the study of adsorption in HSE06+D4 (starting from r2SCAN's structures) predicts that a triclinic Ni(C4H6N8)(N3)2(111) slab in P-1, no. 2 has an adsorption energy of CO by HSE06+D4 of -0.01 eV.
the study of adsorption in HSE06+D4 (starting from r2SCAN's structures) predicts that a stannite CuZn2GaSe4(001) slab (slab: large) has an adsorption energy of CO by HSE06+D4 of -0.27 eV.